First-principles data

Rb₄Sc₃PaSe₈ (No. 166) / r²SCAN+rVV10 / Sc-site Vzz: -0.43 ×10²¹ V/m² / EFG asymmetry parameter η at the Sc site: 0.36 / magnitude of CQ(Sc): 2.28 MHz / highest NQR transition frequency for Sc: 0.482 MHz
In6S7 (P21/m), holes / r²SCAN + spin-orbit coupling (remark: The undoped crystal's own electrons and holes change the coefficient by 10 μV/K or more up to 10¹⁸ per cm³ at 600 K and up to 10¹⁹ at 900 K, and the second set's often at heavier doping and lower temperature too. Those values, of which some even have their sign reversed, hang on the gap, and on giving electrons and holes the same relaxation time. r2SCAN usually makes a gap too narrow. HSE06 gives these bands a gap of 0.81 eV) / Seebeck coefficient α for a doping density of 1e+19/cm³ at 900 K: 246 μV/K / Seebeck coefficient α for a doping density of 1e+20/cm³ at 900 K: 170 μV/K / Seebeck coefficient α for a doping density of 1e+21/cm³ at 900 K: 58 μV/K